r²SCAN+rVV10 with HSE06 band edges run on MgCdTe₂ [Pmn2₁], Ni-on-Mg substitution (Ni_Mg) finished: zero phonon line (hole capture at charge -1) = 1.52 eV, relaxation energy (hole capture at charge -1) = 0.17 eV, mean phonon energy (hole capture at charge -1) = 22 meV, lower bound on the Huang Rhys factor (hole capture at charge -1) = 7.4, classical barrier to nonradiative capture (hole capture at charge -1) = 2.74 eV, emission peak if radiative (hole capture at charge -1) = 1.35 eV
r²SCAN run on CaCd2TeO6 [P21/c] finished: mean Bader basin volume (Ca) = 11.3 Å³, mean Bader basin volume (Cd) = 14.7 Å³, mean Bader basin volume (Te) = 8.4 Å³, mean Bader basin volume (O) = 13.1 Å³
HSE06+SOC run on K₂MgF₄ [I4/mmm], n-type carriers finished: highest power factor over relaxation time (300 K) = 3.1 ×10¹⁰ W/(m K² s), highest power factor over relaxation time (600 K) = 8.7 ×10¹⁰ W/(m K² s), highest power factor over relaxation time (900 K) = 16 ×10¹⁰ W/(m K² s)
r²SCAN run on ScZnSi [P6₃/mmc] finished: nearest neighbours (Zn–Si) = 2.38 Å, nearest neighbours (Sc–Zn) = 2.78 Å, nearest neighbours (Sc–Si) = 2.86 Å
HISS run on B2 NiMn, uniaxial strain ∥ [111]: +1.5% finished: density of states within about 0.2 eV of the Fermi level = 0.126 states/eV per atom, spin polarisation near the Fermi level = 100 %, largest spin moment on one atom = 4.150 μB, energy relative to the unstrained cell = 1.684 meV/atom, uniaxial stress, positive in tension = 3.445 GPa
mTASK run on YHBrI [P6₃mc], two-dimensional structure, 1 monolayer finished: computed smallest direct gap = 4.934 eV
r²SCAN run on MgHfAs₂ [R3̄m] (remark: metallic, and in good metals electrons carry most of the heat) finished: bulk over shear modulus = 1.70, longitudinal sound speed = 4.62 km/s, transverse sound speed = 2.65 km/s, mean sound speed = 2.94 km/s, Debye temperature = 320 K, minimum lattice thermal conductivity = 0.74 W/(m K)
r²SCAN+rVV10 run on Tl2Te2Se3 [C2/m] finished: interband ε2 (3 eV) = 12, interband ε2 (5 eV) = 8.2
r²SCAN run on inverse Heusler Fe₂CoSi (1 0 0) [F4̄3m], terminated by a half-occupied layer of FeSi, with FeCo beneath finished: work function = 4.33 eV
r²SCAN+rVV10 run on TiAl(101) on CaO(001) (rock salt structure) (remark: this method failed a lab check: a work of adhesion's change between two substrates) finished: work of separation = 1.06 J/m², work of adhesion (at most twice the metal's surface energy) = 1.06 J/m², contact angle = 119 degrees
r²SCAN+rVV10 run on Ba₃WN₃ [P6₃/m] finished: bulk modulus = 49 GPa
r²SCAN run on Y₅Mg₄Pd₂ [Pbam] finished: resistivity times mean free path along worst axis = 27.3 ×10⁻¹⁶ Ω m²
r²SCAN run on Cu₇GaAl₄ [P1̄] finished: states at the Fermi level = 0.19 per eV per atom
r²SCAN+rVV10 run on C₁₇H₂₀N₂O [P1] finished: electron mass (at 15° from [1−1−1]) = 3.7 m_e, electron mass (at 24° from [101]) = 7.9 m_e, electron mass (at 13° from [11−1]) = 13 m_e
r²SCAN+U run on Sr₂EuSbBr₃ [P4/mmm] finished: mean spins with what they induce (Eu) = 6.98 μB
r²SCAN run on MgNiRuGa [Pmmm] finished: shear modulus = 87.7 GPa, Young's modulus = 222 GPa, Poisson ratio = 0.27, density = 7.91 g/cm³, hydrostatic bulk modulus = 158 GPa, universal anisotropy index = 0.35
the study of a defect (r²SCAN+rVV10, against HSE06's band edges) run on MgAl₂SiO₆ [R3], Cl interstitial (Clᵢ) finished: defect's formation energy in mid-gap, under the growth that favours it = 10.26 eV, mid-gap cost of interstitial Cl from its element = 9.06 eV
r²SCAN run on Li₂MgPdF₆ [P1] finished: electron mass (at 2° from b) = 5.6 m_e, electron mass (at 23° from [10−1]) = 33 m_e
rVV10 run on Zr3Se2Te4 [P-3m1] finished: density of states within about 0.2 eV of the Fermi level = 0.315 states/eV per atom, shear modulus (Hill average) = 19.97 GPa, Young's modulus (Hill average) = 49.37 GPa, elastic constant C11 = 78.78 GPa, elastic constant C12 = 17.47 GPa, elastic constant C13 = 14.09 GPa
r²SCAN run on Co₃Ga [Pmmn] finished: mean Bader basin volume (Co) = 11.2 Å³, mean Bader basin volume (Ga) = 11.7 Å³
r²SCAN run on La3ScIn4 [P4/mmm] finished: electrons per atom (filled shells, La 5d) = 2.2, band centre from the Fermi level (filled shells, La 5d) = -1.75 eV, electrons per atom (filled shells, La 4f) = 0.1, band centre from the Fermi level (filled shells, La 4f) = -1.02 eV, electrons per atom (filled shells, Sc 3d) = 1.8, band centre from the Fermi level (filled shells, Sc 3d) = -1.64 eV
r²SCAN+U run on MnPtTeO₆ [P3̄1c], at 300 kelvin finished: frequency below which heat is carried (50%) = 71 cm-1, frequency below which heat is carried (90%) = 145 cm-1
r²SCAN run on Zr₆B₂CS₃ [C2/m] finished: field gradient Vzz (B) = 0.08 ×10²¹ V/m², field gradient's asymmetry (B) = 0.09, quadrupole coupling size (B) = 0.078 MHz, highest NQR line (B) = 0.039 MHz, field gradient Vzz (C) = 0.35 ×10²¹ V/m², field gradient's asymmetry (C) = 0.25
the bands' velocities (r²SCAN, with PBEsol's spin-orbit correction) run on Al₂Hf₅N₃ [R3̄m] finished: plasma energy in r2SCAN, with any correction for spin-orbit coupling = 3.20 eV
r²SCAN+rVV10 run on C₁₈H₁₆Cl₂N₄Pd [P1̄] finished: mean Bader charge (N) = -1.32 e, mean Bader charge (H) = 0.09 e, mean Bader charge (Pd) = 0.74 e, mean Bader charge (C) = 0.23 e, mean Bader charge (Cl) = -0.56 e
r²SCAN, from the optical spectrum run on RbBa₃O₂ [Cmcm] finished: plasma energy of the free electrons = 1.48 eV
r²SCAN run on CaCu₂In₂ [C2/m] finished: mean Bader basin volume (Ca) = 15.2 Å³, mean Bader basin volume (Cu) = 18.4 Å³, mean Bader basin volume (In) = 26.8 Å³
r²SCAN run on CuAuS [Cmcm] (remark: without LO-TO splitting) finished: top optical phonon = 395 cm-1
r²SCAN run on In₃Sn [I4/mmm] finished: unscreened plasma energy of free electrons = 9.69 eV, least unscreened plasma energy over polarisations = 9.42 eV, lowest plasmon = 11.53 eV, plasmonic quality −ε1/ε2 at 633 nm = 2.0, sunlight absorbed by an opaque piece = 11 %, daylight through a 10 nm film = 13 %
HSE run on CsGa(SO₄)₂ [P3̄] finished: computed band gap = 7.04 eV
r²SCAN with HSE06 band edges run on pseudowollastonite-type YSiO₂N [C2/c], C-on-N substitution (C_N), 8f site at (0.04, 0.05, 0.87) (remark: By its imaginary polar vibration the perfect crystal would distort at 0 K, and these numbers are for the undistorted form) finished: unpaired electrons (charge +3) = 0.00, unpaired electrons (charge +2) = 1, unpaired electrons (charge +1) = 0.00, unpaired electrons (charge 0) = 1, unpaired electrons (charge -1) = 0.00
r²SCAN run on SrPdO₃ (1 1 1) [C222₁], O-terminated, with SrO beneath and, on the other side, SrO₂-terminated, with Pd beneath finished: mean surface energy = 1.10 J/m², filled surface states above valence top = 0.33 eV, empty surface states below conduction bottom = 0.29 eV, mean tensile surface stress averaged over directions = 0.5 N/m